| Compound | Symmetry | System | Theory | Remark | Result |
|---|---|---|---|---|---|
| BiRuTe | P21/c, #14 | electrons as charge carriers | HSE06+SOC | - | (S²σ/τ)_max at T = 300 K subject to abs(S) ≥ 100 μV/K 11 ×10¹⁰ W/(m K² s) |
| amorphous Ge39Te33Se28 | - | - | r2SCAN+rVV10 | a learned potential made the glass | optical dielectric constant 12.9; zero-frequency dielectric constant 22.1 |
| Cu4Mg4NiO9 | Cm, #8 | - | HSE06 | - | atomic volume 9.7 Å3/atom |
| CaMgIn | P4/nmm, #129 | external pressure of 2 GPa | HSE06 | - | computed energy gap 0.00 eV |
| ReNbB2 | Amm2, #38 | - | PBEsol | - | lowest Γ-point phonon frequency excluding acoustic modes (imaginary reported as negative) 184.1 cm-1 |
| LiSr4B3P6 | Im-3m, #229 | - | r2SCAN | - | total magnetic moment per atom 0.00 μ_B/atom |
| Ba3AlP3 | P21/c, #14 | - | r2SCAN+rVV10 shifted to the HSE06 gap | - | 589 nm refractive index for polarization 29° off the c-axis 3.27; refractive index at 589 nm for light polarized at 39° to a 3.59; index of refraction along b at a wavelength of 589 nm 3.85 |
| CsNa3P4O12·4H2O | Imm2, #44 | - | r2SCAN | - | ω_max 3673 cm-1; highest LO phonon frequency at Γ 3673 cm-1; arithmetic mean of the phonon frequencies 759 cm-1; first-moment Debye temperature 1455 K; largest phonon band gap 1829 cm-1; phonon zero-point energy EZP 141.1 meV atom⁻¹ |
| Mg2Sn4Te2SSe3 | Cm | - | MACE-MPA-0 (machine-learned potential) | without LO-TO splitting | highest optical phonon frequency at Γ 240 cm-1 |
| V3Cr2W7 | Immm, #71 | (100)-plane biaxial strain: +3.6%, cell clamped out of plane | r2SCAN | - | lowest Γ-point phonon frequency excluding acoustic modes (imaginary reported as negative) 105.7 cm-1 |
| Ag2GeTe3 | Cc | (22-1) surface | r2SCAN+rVV10 | - | surface formation energy 0.40 J m⁻² |
| Th3P4-type La3S4 | - | spin-orbit: if heavy | r2SCAN with the coupling to phonons | - | Sommerfeld constant from r2SCAN with any spin-orbit coupling correction included 48.77 mJ/(mol K²) |